When SrLi2GeSe4 (#121) is calculated with r²SCAN, the total magnetic moment is 0.00 μB per formula unit.
When TiMg2N2 (#164) is calculated with r2SCAN+rVV10, the total magnetic moment is 0.00 μB per formula unit.
We ran r²SCAN on manganese sulfate (#63) and found that its total magnetic moment is 0.00 μB per formula unit.
When Ti2BeGe2 (P4/mbm) is calculated with r²SCAN, the total magnetic moment is 0.00 μB per formula unit.
We ran r²SCAN on VAs2 (C2/m) and found that its total magnetic moment is 0.00 μB per formula unit.
When Bi2Mg2Ca (#164) is calculated with r2SCAN+rVV10, the total magnetic moment is 0.00 μB per formula unit.
When FeCdC2O6 (#148) is calculated with PBEsol+U (remark: another spin order may be lower), the total magnetic moment is 4.0 μB per formula unit.
When Au2Pd2Ca7 (#44) is calculated with r²SCAN, the total magnetic moment is 0.00 μB per formula unit.
We ran r2SCAN+U on Ni2Te3O8 (#15) and found that its total magnetic moment is 0.00 μB per formula unit.
When Fe5Co (#38) is calculated with r²SCAN (remark: another spin order may be lower), the total magnetic moment is 14.42 μB per formula unit.
When CoRb2Br2F2 (#12) is calculated with r2SCAN+U+rVV10, the total magnetic moment is 3.00 μB per formula unit.
When ZnNi7 (#225) is calculated with LDA (remark: doubtful), the total magnetic moment is 2.93 μB per formula unit.
When CrTlSiO4 (#198) is calculated with PBE+U (remark: another spin order may be lower), the total magnetic moment is 3.00 μB per formula unit.
When MnFeO4 (Pmn21) is calculated with r2SCAN+U, the total magnetic moment is 0.00 μB per formula unit.
We ran HSE06 on SnLaO (#129) and found that its total magnetic moment is 0.00 μB per formula unit.
When Sn2CdCa3 (#164) is calculated with r²SCAN, the total magnetic moment is 0.00 μB per formula unit.
When InRhSc2 (#123) is calculated with r2SCAN+rVV10, the total magnetic moment is 0.00 μB per formula unit.
When BiSc2Te (#194) is calculated with r²SCAN, the total magnetic moment is 0.00 μB per formula unit.
When vacancy-ordered double perovskite cesium tellurium chloride is calculated with r²SCAN, the total magnetic moment is 0.00 μB per formula unit.
When In6AuAg2 (#139) is calculated with PBEsol, the total magnetic moment is 0.00 μB per formula unit.
When MnGeN2 (P3m1) is calculated with HSEsol (remark: not the ground state), the total magnetic moment is 4.86 μB per formula unit.
When GaZn3Ca (#107) is calculated with r²SCAN, the total magnetic moment is 0.00 μB per formula unit.
We ran r²SCAN on magnesium orthostannate (#91) and found that its total magnetic moment is 0.00 μB per formula unit.
When Nb3AsCl6 (P-6) is calculated with r2SCAN+rVV10, the total magnetic moment is 0.00 μB per formula unit.